With r2SCAN, we obtain for BaZnGa3 (I-4m2) an absolute value of the nuclear quadrupole coupling constant of zinc of 11.7 MHz and a max. NQR freq. (Zn) of 3.52 MHz.
With r2SCAN, we obtain for SrCa2Ti2O7 (No. 139) a ΔE_hull of 21 meV per atom, an E_coh of 6.33 eV/atom and a ρ of 4.25 g/cm3.
Calculations on Zn2Hg2SSe3 (No. 8) with HSE06 yield a calculated E_gap of 0.69 eV.
With r2SCAN+rVV10, we obtain for La3RuTe2 (No. 139) a bulk modulus of 53 GPa.
Calculations on NaNbO3/KTaO3 on NaNbO3(001) with a dielectric-dependent hybrid with spin–orbit coupling yield an Ev(NaNbO3) - Ev(KTaO3) of 0.057 eV, a calculated Eg(NaNbO3) of 3.531 eV and a calculated Eg(KTaO3) of 3.868 eV.
Calculations on TiIr2 (No. 12) with r2SCAN yield an interband contribution to ε2 at 0.5 eV of 52, an interband contribution to ε2 at 0.75 eV of 45, an interband contribution to ε2 at 1 eV of 39, an interband contribution to ε2 at 1.25 eV of 38, an interband contribution to ε2 at 1.5 eV of 37 and an interband contribution to ε2 at 2 eV of 34.
Calculations on an O vacancy (VO) in BaZnO2 (No. 152) (under the most favorable growth conditions for the defect) with r2SCAN with HSE06 band edges (remark: further charges may be stable) yield a formation energy (EF = Eg/2) of 0.90 eV.
Calculations on Y2Mg3Fe2 (Cmmm) with r2SCAN yield an Y 4d partial density of states at the Fermi level per eV per Y atom of 0.61 and a Fe 3d partial density of states at the Fermi level per eV per Fe atom of 0.63.
With r2SCAN+rVV10 and r2SCAN, we obtain for 3R-MoSe2 (R3m) a centre wavenumber of the strongest Raman band of 248 cm-1, a strongest Raman peak area as % of total spectral area of 79, a scattering efficiency of the most intense Raman band of 4100 ×10⁻⁹ per cm per sr, a total Raman scattering efficiency of 5100 ×10⁻⁹ per cm per sr and a mean ε∞ of 13.00. Experiment gives MoSe2 (2H, P63/mmc) an electronic permittivity of 17.1 (in the basal plane, infrared reflectivity).
Calculations on NaZn2(HPO4)(PO4) (No. 2) with r2SCAN yield an electron effective mass of 0.52 m_e.
Calculations on YbV2O6 (No. 12) with r2SCAN+U yield a total magnetic moment per atom of 0.00 μB per atom.
With r2SCAN, we obtain for the (0001) surface of SmAu3Al7 (R-3c) (ending in Sm over 3 Al) a work function Φ of 3.45 eV.
Calculations on the (101) surface of CuAlTe2 (I-42d) (ending in Cu over Te and, on the other side, ending in Te over Al) with r2SCAN+rVV10 yield an averaged surface energy E_surf of 0.56 J/m^2, a lowest empty surface level below the bottom of the conduction band of 0.30 eV and a mean tensile surface stress averaged over in-plane directions of 0.2 N/m.
With r2SCAN, we obtain for Ni5Ru (No. 65) a mean Bader charge on nickel atoms of 0.01 e and a mean Bader charge on ruthenium atoms of -0.05 e.
Calculations on BiScWO6 (No. 163) with r2SCAN yield a bismuth electric field gradient (Vzz) of -5.16 ×10²¹ V/m², a η of the EFG at Bi of 0.00, an absolute value of the nuclear quadrupole coupling constant of bismuth of 52.6 MHz, a max. NQR freq. (Bi) of 8.77 MHz, a scandium electric field gradient (Vzz) of 1.67 ×10²¹ V/m² and a η of the EFG at Sc of 0.00.
Calculations on Sr2H3I (No. 164) with r2SCAN yield a bulk modulus of 35 GPa.
With r2SCAN, we obtain for Y8PSe3S4 (No. 166) an E_form of -2.15 eV/atom.
With r2SCAN, quasi-harmonic to first order, we obtain for L10 FeNi a mean linear thermal expansion coefficient at 300 K from r2SCAN of 12.58 ppm/°C, a mean αL (r²SCAN, 300–1000 K) of 13.6 ppm/°C, a thermodynamic Gruneisen parameter γth at T = 300 K from the r2SCAN meta-GGA of 2.07 and a r2SCAN thermal pressure coefficient at 300 K of 7.14 MPa/K.
With r2SCAN+rVV10, we obtain for amorphous In55Ge21Sn14W10 oxide (remark: a learned potential made the glass) a harmonic lattice specific heat CV at 500 K of 0.440 J/g·K and a harmonic lattice specific heat CV at 600 K of 0.455 J/g·K.
With r2SCAN+rVV10, we obtain for amorphous antimony-sulfur (44 at.% Sb and 56 at.% S) (remark: a learned potential made the glass; this method failed its lab check; its conductivities tend to be low) a κ at 300 K in the Allen-Feldman model of 0.207 W/m-K and a thermal diffusivity coefficient at 300 K of 0.152 mm²/s.
With r2SCAN with spin–orbit coupling, we obtain for Na3AlAs2 (Ibam) an intrinsic thermopower at 900 K of -632 uV/K.
With r2SCAN, we obtain for BaZn2Si2O7 (No. 63) an E_form of -2.68 eV/atom.
With r2SCAN+rVV10, we obtain for MgCd2ZnSe4(102) surface (No. 82) (terminated by Se over MgCd2ZnSe3 and, on the other side, terminated by MgCd2ZnSe3 over Se) an averaged surface energy E_surf of 0.53 J/m^2 and a mean tensile surface stress averaged over in-plane directions of 0.2 N/m.
Calculations on Ce3Ru4Ge13 (P42mc) with r2SCAN yield a mean Bader charge on cerium atoms of 1.50 e, a mean Bader charge on ruthenium atoms of -0.67 e and a mean Bader charge on germanium atoms of -0.14 e.
With r2SCAN+rVV10, we obtain for NpBr3 (No. 176) a root-mean-square displacement of Np along one axis at 298 K of 0.102 Å and a root-mean-square displacement of Br along one axis at 298 K of 0.110 Å.
Calculations on KMnCl3(101) surface (No. 127) (8.1 Å thick film) with SCAN+rVV10 (remark: not the ground state) yield a valence band maximum below the vacuum level of 6.94 eV.
Calculations on ScHfV2P2 (No. 107) with OFR2 yield a cell volume per atom of 14.9 Å^3/atom.
With r2SCAN, we obtain for Co5GaS8 (No. 216) a minimum Co–S interatomic distance of 2.24 Å and a minimum Ga–S interatomic distance of 2.29 Å.
Calculations on MgCd2Zn3S6 (No. 156) (P3m1 ordering, 7% unlike pairs) with r2SCAN yield a total energy with respect to the P3m1 configuration with 14% unlike-atom pairs of -0.732 meV per atom.
Calculations on Mn5Fe5Si6 (No. 38) with r2SCAN yield a Mn 3d orbital occupancy per atom of 5.8, a DOS-weighted average of E − EF over occupied Mn 3d states of -2.70 eV, a Fe 3d orbital occupancy per atom of 7.0, a DOS-weighted average of E − EF over occupied Fe 3d states of -2.73 eV, a Si 3p orbital occupancy per atom of 3.1 and a DOS-weighted average of E − EF over occupied Si 3p states of -4.73 eV.
With r2SCAN+rVV10, we obtain for Te2SeO7 (Pmn21) (at 300 K) an a-axis lattice thermal conductivity of 1.3 W/m-K, a κph ∥ b of 1.3 W/m-K and a κph ∥ c of 2.3 W/m-K.
With r2SCAN+rVV10, we obtain for a neutral H vacancy in Pb4(CO3)Cl6·H2O (P21/m) (H-rich) an E_f (unrelaxed) of 3.62 eV.